Simulation summary

| compound | functional | result |
|---|---|---|
| hexagonal ZrNi₃(101̄1)/tetragonal Sr₂TiO₄(110) stack | r2SCAN+rVV10 | smallest cross-interface atomic separation 2.06 Å; interface dipole Δ 0.77 eV |
| cubic Mo₃Ga(100)/rhombohedral Fe₂O₃(101̄1) stack | r2SCAN+rVV10 | smallest cross-interface atomic separation 1.90 Å; interface dipole Δ -0.97 eV |
| bcc Mo(100)/ferroelectric orthorhombic ZrO₂(100) stack | r2SCAN+rVV10 | smallest cross-interface atomic separation 2.02 Å; interface dipole Δ -0.627 eV |
| C15 YNi₂(111)/tetragonal GeO₂(101) stack | r2SCAN+rVV10 | smallest cross-interface atomic separation 1.91 Å |
| Pm-3m NiAl(110) on Pm-3m CsCl(110) | r2SCAN+rVV10 | smallest cross-interface atomic separation 2.91 Å; interface dipole Δ 1.96 eV |
| hexagonal Cr₂AlC(0001)/orthorhombic ScAlN₂(100) [wurtzite (11-20)] stack | r2SCAN+rVV10 | smallest cross-interface atomic separation 2.10 Å; interface dipole Δ 0.91 eV |
| I4/mmm MoSi2(101) on I-42d SiO2(101), fit 3 | r2SCAN+rVV10 | smallest cross-interface atomic separation 1.67 Å |
| body-centered tetragonal In(101)/rock-salt NiO(100) stack | r2SCAN+rVV10 | smallest cross-interface atomic separation 2.39 Å; interface dipole Δ 0.112 eV |
| cubic BaF₂(110)/trigonal SiO₂(101̄1) stack, fit 2 | r2SCAN+rVV10 | smallest cross-interface atomic separation 1.61 Å |
| TiSi₂(010) (Cmcm)/cubic PbS(110) stack | r2SCAN+rVV10 | smallest cross-interface atomic separation 2.36 Å |
| Cmmm Ta5B6(010) on Cmcm VB(001) | r2SCAN+rVV10 | smallest cross-interface atomic separation 1.71 Å |
| orthorhombic Zr₂Se(110)/rock-salt KI(100) stack | r2SCAN+rVV10 | smallest cross-interface atomic separation 3.05 Å; interface dipole Δ 1.58 eV |
| cubic RuAl(100)/cubic Si(100) stack | r2SCAN+rVV10 | smallest cross-interface atomic separation 2.31 Å; interface dipole Δ -0.24 eV |
| cubic LaMg(110)/hexagonal InN(112̄0) stack | r2SCAN+rVV10 | smallest cross-interface atomic separation 2.11 Å; interface dipole Δ -1.21 eV |
| bcc Nb(100)/tetragonal ZnP₂(001) stack | r2SCAN+rVV10 | smallest cross-interface atomic separation 2.45 Å; interface dipole Δ -0.224 eV |
| P4/mmm TiAl(101) on Pnnm OsSb2(010) | r2SCAN+rVV10 | smallest cross-interface atomic separation 2.58 Å; interface dipole Δ -0.24 eV |
| cubic HfC(100)/cubic CaO(100) stack | r2SCAN+rVV10 | smallest cross-interface atomic separation 2.35 Å; interface dipole Δ 2.72 eV |
| cubic TiN(100)/cubic Si(100) stack | r2SCAN+rVV10 | smallest cross-interface atomic separation 1.84 Å; interface dipole Δ -1.95 eV |
| cubic LaSn₃(100)/tetragonal Ba₄As₂O(001) stack | r2SCAN+rVV10 | smallest cross-interface atomic separation 2.77 Å; interface dipole Δ 1.36 eV |
| bcc Mo(110)/mullite-type Bi₂Al₄O₉(001) stack | r2SCAN+rVV10 | smallest cross-interface atomic separation 2.10 Å; interface dipole Δ 1.22 eV |
| Pm-3m NbIr3(100) on F-43m BeTe(100), fit 2 | r2SCAN+rVV10 | smallest cross-interface atomic separation 2.40 Å; interface dipole Δ -1.17 eV |
| MAX-phase Ti₂AlN(101̄0)/zircon-type ZrSiO₄(100) stack | r2SCAN+rVV10 | smallest cross-interface atomic separation 2.04 Å; interface dipole Δ 0.71 eV |
| anti-ThCr2Si2-type La₂BiO₂(101)/cubic PbSe(110) stack | r2SCAN+rVV10 | smallest cross-interface atomic separation 2.37 Å |
| orthorhombic Pd₃B(010)/orthorhombic TaVO₅(100) stack | r2SCAN+rVV10 | smallest cross-interface atomic separation 2.18 Å; interface dipole Δ -1.61 eV |
| bcc Nb(100)/tetragonal Zr₃GeO₈(001) stack | r2SCAN+rVV10 | smallest cross-interface atomic separation 2.04 Å; interface dipole Δ -0.314 eV |
| monoclinic Co₂Al₉(001)/tetragonal InGaSb₂(001) [zincblende (100)] stack | r2SCAN+rVV10 | smallest cross-interface atomic separation 2.35 Å; interface dipole Δ 0.08 eV |
| AlB2-type YSi₂(101̄0)/tetragonal CdSnP₂(100) stack | r2SCAN+rVV10 | smallest cross-interface atomic separation 2.31 Å; interface dipole Δ 0.13 eV |
| bcc W(110)/cubic CaO(100) stack, fit 2 | r2SCAN+rVV10 | smallest cross-interface atomic separation 1.96 Å; interface dipole Δ 3.24 eV |
| cubic KMgF₃(100)/cubic SrZrO₃(100) stack | r2SCAN+rVV10 | smallest cross-interface atomic separation 1.93 Å; interface dipole Δ 0.182 eV |
| Fddd BaAu2P4(111) on Pnma Sb2S3(100) | r2SCAN+rVV10 | smallest cross-interface atomic separation 2.35 Å |
| tetragonal NbAs(101)/orthorhombic SiSe₂(010) stack, fit 2 | r2SCAN+rVV10 | smallest cross-interface atomic separation 2.41 Å; interface dipole Δ -0.0611 eV |
| cubic Sc₃InN(110)/tetragonal Cu₂HgGeS₄(110) stack | r2SCAN+rVV10 | smallest cross-interface atomic separation 2.40 Å; interface dipole Δ -2.62 eV |